Computed values

compound	symmetry	system	theory	remark	result
a-GeAsSe (atomic ratio Ge:As:Se = 35:30:35)	-	-	r²SCAN+rVV10	a learned potential made the glass	density 4.70 g/cm³
EuNi3N3	R-3	-	r²SCAN	the magnetic order is undecided	largest atomic moment 6.89 μB; magnetisation 0.46 T; size of the spin polarisation at Fermi level 36 %; lead of parallel spins over the best other order 0.0 meV per magnetic atom
NaCl-type MgSe	-	under an applied pressure of 1.5 GPa	r²SCAN	without LO-TO splitting	highest zone-center phonon 196 cm⁻¹
Mg2MnIrO6	R3	-	r²SCAN+U	-	states at the Fermi level per eV per atom of its element (Mn 3d) 0.12; states at the Fermi level per eV per atom of its element (Ir 5d) 1.43; states at the Fermi level per eV per atom of its element (O 2p) 0.18